Calculated properties

Formula, Space group, Theory, Result
Pb2NbO2(SeO3)2Cl, P21, r²SCAN, unit cell volume (28 atoms) 469.6 Å³
Cd3ZnSe4, Cm, MACE-MPA-0 (machine-learned potential), volume of the conventional unit cell (16 atoms) 455.7 Å³